rhombohedral rubidium neodymium sulfide (RbNdS2) (R-3m, #166) by r²SCAN+rVV10 -> average self-force constant of Rb 38 N/m, average self-force constant of Nd 128 N/m, average self-force constant of S 87 N/m